{"compound": "Mn2CoAl", "space_group": "F-43m", "system": "+1.5% shear strain between [110] and [001]", "method": "DFT (r2SCAN)", "strain energy E_s [meV per atom]": 1.072, "shear stress σ_s [GPa]": 1.803}
{"compound": "tetragonal Ag₆CrO₈Si", "space_group": "I4₁/amd", "system": "mobile holes (h⁺)", "method": "r2SCAN + spin-orbit coupling", "remark": "The undoped crystal's own electrons and holes change the coefficient by 10 μV/K or more up to 10²⁰ per cm³ at 300 K, up to 10²⁰ at 600 K and up to 10²¹ at 900 K, and the second set's often at heavier doping and lower temperature too. Those values, of which some even have their sign reversed, hang on the gap, and on giving electrons and holes the same relaxation time. r2SCAN can close a real gap. HSE06 gives these bands a gap of 0.68 eV", "thermoelectric power at 300 K and a carrier density of 1e+18 cm⁻³ [uV/K]": -28, "thermoelectric power at 300 K and a carrier density of 1e+19 cm⁻³ [uV/K]": -21, "thermoelectric power at 300 K and a carrier density of 1e+20 cm⁻³ [uV/K]": 39, "thermoelectric power at 300 K and a carrier density of 1e+21 cm⁻³ [uV/K]": 40}
{"compound": "rhombohedral N₂PSr₆", "space_group": "R3̄", "method": "r2SCAN+rVV10", "asymmetry parameter η of the Sr EFG tensor": 0.60, "asymmetry parameter η of the P EFG tensor": 0.00}
{"compound": "orthorhombic Ca₂Se₄Sn", "space_group": "Cmmm", "method": "hybrid DFT (HSE06)", "calculated E_gap [eV]": 1.19}
{"compound": "hexagonal La₅Pb₃Sb", "space_group": "P6₃/mcm", "method": "DFT (r2SCAN)", "formation energy [eV per atom]": -0.92}
{"compound": "tetragonal MoNiTi₂", "space_group": "P4/mmm", "method": "v2-sregTM", "remark": "doubtful", "mean Fermi velocity ⟨v_F⟩ [10⁵ m/s]": 2.895}
{"compound": "Zr4Zn2N", "space_group": "Fd-3m", "method": "DFT (r2SCAN)", "dip position in the reflection spectrum [nm]": 520, "reflectance R(λ_dip) [%]": 51}
{"compound": "Ir2P on ZnO(0001)", "method": "DFT (r2SCAN)", "interfacial energy γ [J m⁻²]": 0.85}
{"compound": "Sc5Sb4Te", "space_group": "I4/m", "method": "r2SCAN+rVV10", "Te 5s orbital occupancy per atom": 1.7, "centroid of the occupied Te 5s PDOS (E_F = 0) [eV]": -12.60, "Te 5p orbital occupancy per atom": 4.6, "centroid of the occupied Te 5p PDOS (E_F = 0) [eV]": -4.20}
{"compound": "hexagonal AlBiC₂Zr₄", "space_group": "P6̄m2", "method": "DFT (r2SCAN)", "plasma frequency ω_p [eV]": 4.08, "v_F,rms [×10⁵ m/s]": 6.46, "ρ_0λ product [×10⁻¹⁶ Ω m²]": 19.7, "lowest free-carrier plasma energy [eV]": 1.55, "largest intraband plasma frequency [eV]": 4.87, "ρ_0λ along the best axis [×10⁻¹⁶ Ω m²]": 14.0}
{"compound": "rhombohedral potassium metaborate", "space_group": "R3̄c", "method": "DFT (r2SCAN)", "average self-force constant of K [N/m]": 48, "average self-force constant of B [N/m]": 648, "average self-force constant of O [N/m]": 380}
{"compound": "orthorhombic Hg₂MgS₃", "space_group": "Imm2", "system": "sulfur-on-mercury antisite defect, growth conditions giving the lowest defect formation energy", "method": "r2SCAN+rVV10 with HSE06 band edges", "remark": "further charges may be stable", "ΔH_f (E_F = E_VBM + E_g/2) [eV]": 1.89}